DFT results

[r2SCAN with HSE06 band edges] orthorhombic Mg2GaPN4 (Pmn21), cobalt dopant on a magnesium site: photoluminescence linewidth at 300 K for recombination of a conduction-band electron with the defect in charge state +1 = 0.51 eV
[r2SCAN with HSE06 band edges] bismuth platinate pyrochlore, interstitial hydrogen: PL FWHM (300 K, hole capture, initial charge 0) = 0.30 eV
[r2SCAN with HSE06 band edges] orthorhombic BT2 (Pnma), interstitial hydrogen: PL FWHM (300 K, hole capture, initial charge 0) = 0.63 eV
[r2SCAN with HSE06 band edges] CaP4O11 (Cmce), interstitial Ca (remark: further charges may be stable): PL FWHM (300 K, hole capture, initial charge 0) = 0.89 eV
[r2SCAN+rVV10 with HSE06 band edges] monoclinic Rb3Ac2BiS6 (C2/m), bismuth-on-actinium antisite defect (remark: further charges may be stable): PL FWHM (300 K, hole capture, initial charge -4) = 0.43 eV
[r2SCAN with HSE06 band edges] 2H-BaNiO3 (P63/mmc), Y on Ba's site (remark: further charges may be stable): PL FWHM (300 K, hole capture, initial charge 0) = 0.57 eV
[r2SCAN with HSE06 band edges] monoclinic LuY3O6 (C2), nitrogen dopant on an oxygen site, Wyckoff position 4c at (0.14, 0.38, 0.26) (remark: further charges may be stable): photoluminescence linewidth at 300 K for recombination of a conduction-band electron with the defect in charge state 0 = 0.64 eV